First-principles data

MgCO3·3H2O nesquehonite | r2SCAN+rVV10 | distance to the convex hull 12 meV atom⁻¹ | atomisation energy per atom 4.38 eV atom⁻¹ | density ρ 1.92 g/cc; vs experiment: density = 1.83 g/cm³ (nesquehonite)
Sn2CaO3 (Pnma) | r2SCAN+rVV10 | distance to the convex hull 114 meV atom⁻¹ | atomisation energy per atom 4.98 eV atom⁻¹ | density ρ 5.03 g/cc | formation energy E_f calculated with spin–orbit coupling (SOC) -2.028 eV atom⁻¹
BaSr2Sb2 (P-3m1) | r2SCAN+rVV10 | distance to the convex hull 7 meV atom⁻¹ | atomisation energy per atom 3.60 eV atom⁻¹ | density ρ 4.39 g/cc | formation energy E_f calculated with spin–orbit coupling (SOC) -1.265 eV atom⁻¹
NaBaNpCl6 (P-31c) | r2SCAN+rVV10 | distance to the convex hull 93 meV atom⁻¹ | atomisation energy per atom 4.31 eV atom⁻¹ | density ρ 3.57 g/cc | formation energy E_f calculated with spin–orbit coupling (SOC) -2.493 eV atom⁻¹